Computed values

## MgScNi$_4$ [#216]
HSE06 results
atomic volume: 13.1 Å3/atom

## Cu2CdSnTeSe3 [Cm], Se on Te's site, in the growth that favours it most
r2SCAN+rVV10 with HSE06 band edges results
formation energy (charge 0, Fermi level at VBM): -0.06 eV

## RbHB$_2$P$_2$O$_9$ [#14]
r2SCAN results
atomic volume: 12.1 Å3/atom

## Cs$_2$SiP$_2$ [#72]
r2SCAN+rVV10 results
principal component of the electric field gradient at the cesium site: -6.81 ×10²¹ V/m²
EFG asymmetry parameter η at the Cs site: 0.64
unsigned quadrupole coupling constant (QCC) of Cs: 0.564 MHz
maximum cesium nuclear quadrupole resonance (NQR) frequency: 0.116 MHz
principal component of the electric field gradient at the silicon site: -0.59 ×10²¹ V/m²
EFG asymmetry parameter η at the Si site: 0.58

## Mg$_6$TiO$_8$ [#225], uniaxial strain ε = -1.5% along [001]
HSE06 results
softest optical mode frequency at q = 0 (negative if unstable): 189.8 1/cm

## SiO2 [P1], neutral Si vacancy (site 3 of 3), 48-atom cell
HSE06 results
calculated widest band gap in the vicinity of the Fermi level: 6.387 eV
calculated HOMO-LUMO gap: 6.387 eV
observed: undoped SiO2 (amorphous, fused silica): band gap = 9.0 eV (298 K)

## (011) MnP-type PdSi surface
r2SCAN+rVV10 results
surface energy σ: 1.45 J m⁻²

## BaGa$_2$Se$_4$ [#66]
r2SCAN results
temperature coefficient of the conduction band edge at room temperature (fixed lattice): -0.17 meV/K
zero-point shift ΔE$_{CBM}$ excluding lattice expansion: -40 meV
phonon-induced CBM shift at room temperature in a fixed cell: -74 meV

## rhombohedral NaIn2UCl6 [R3]
r2SCAN+U results
electron DOS effective mass: 1.7 m0
effective density of states in the conduction band at room temperature: 5.5e+19 per cm³
energy separation to the next conduction band of the same spin: 0.19 eV
spin splitting between the conduction band edges: 0.04 eV
density of states effective mass of holes: 22 m0
N$_v$ at room temperature: 2.5e+21 per cm³

## Ba$_2$Ca$_3$Si$_4$ [#12]
r2SCAN results
atomic volume: 29.6 Å3/atom

## SiO$_2$(10$\bar{1}$0) [P3$_2$21] with a Ti$_2$AlC(0001) [P6$_3$/mmc] overlayer
r2SCAN+rVV10 with HSE06 band edges results
remark: this method failed a lab check: a barrier's change between two metals on one substrate
E$_c$ − E$_F$ at the interface: 2.41 eV
E$_F$ − E$_v$ at the interface: 5.45 eV

## BaZnTi2N4 [Pc]
r2SCAN+rVV10 results
ΔH$_f$: -1.35 eV atom⁻¹

## PdAu$_2$Al$_6$ [#71]
r2SCAN results
principal component of the electric field gradient at the palladium site: -0.55 ×10²¹ V/m²
EFG asymmetry parameter η at the Pd site: 0.21
unsigned quadrupole coupling constant (QCC) of Pd: 8.81 MHz
maximum palladium nuclear quadrupole resonance (NQR) frequency: 2.62 MHz

## In$_3$GeO$_6$ [#36]
r2SCAN + spin-orbit coupling results
remark: The undoped crystal's own electrons and holes change the coefficient by 10 μV/K or more up to 10²¹ per cm³ at 300 K, up to 10²¹ at 600 K and up to 10²¹ at 900 K, and the second set's often at heavier doping and lower temperature too. Those values, of which some even have their sign reversed, hang on the overlap, and on giving electrons and holes the same relaxation time. r2SCAN can close a real gap. HSE06 gives these bands no gap
intrinsic Seebeck coefficient at room temperature: 0 μV K⁻¹
intrinsic Seebeck coefficient at 600 K: -1 μV K⁻¹
intrinsic Seebeck coefficient at 900 K: -2 μV K⁻¹

## (10$\bar{1}$1) Ba$_3$CaPdO$_6$ surface [#167], terminated by Ba over O, from the bulk band edges
HSE06 results
surface ionisation energy: 4.93 eV

## Bi$_5$O$_7$F [#12]
r2SCAN+rVV10 results
atomic volume: 17.1 Å3/atom

## Na$_2$MoO$_2$F$_4$ [#14]
r2SCAN results
atomic volume: 14.1 Å3/atom

## Ce$_3$GaS$_6$ [#36]
r2SCAN results
ΔE$_{hull}$: 0.0 meV/atom
atomisation energy per atom: 5.29 eV atom⁻¹
crystal density: 4.44 g/cm^3

## AgNiS$_2$ [#166]
r2SCAN results
T$_N$: 282 K
mean-field ordering temperature: 350 K
paramagnetic Curie temperature θ$_p$: 289 K
magnon bandwidth: 299 meV
fastest spin-wave speed: 31 km/s

## Pd$_3$Tl$_2$S$_2$ [#166]
r2SCAN results
phonon contribution to the Helmholtz free energy (T = 50 K): 25 meV/atom
phonon contribution to the Helmholtz free energy (T = 100 K): 18 meV/atom
phonon contribution to the Helmholtz free energy (T = 200 K): -9 meV/atom
phonon contribution to the Helmholtz free energy (T = 298 K): -47 meV/atom
phonon contribution to the Helmholtz free energy (T = 600 K): -207 meV/atom
phonon contribution to the Helmholtz free energy (T = 1000 K): -478 meV/atom

## BaAl$_5$ [#191]
r2SCAN results
hyperbolic spectral bandwidth Δ(ħω): 0.00 eV
average interband dielectric loss factor ε″ over the 800–2500 nm band: 47

## Fr$_2$PtSb [#38]
r2SCAN+rVV10 results
atomic volume: 41.4 Å3/atom

## Ir$_2$ZnIn [#225]
r2SCAN results
average Ir Bader charge: -0.78 e
average Zn Bader charge: 0.63 e
average In Bader charge: 0.94 e

## Y$_2$ScCBi [#123]
r2SCAN results
plasma frequency ω$_p$: 3.45 eV
rms band velocity at the Fermi level: 3.95 ×10⁵ m/s
interconnect figure of merit ρλ: 19.2 ×10⁻¹⁶ Ω m²
lowest plasma frequency ω$_p$: 3.41 eV
highest plasma frequency ω$_p$ in any direction: 3.47 eV
ρλ product along the best axis: 18.4 ×10⁻¹⁶ Ω m²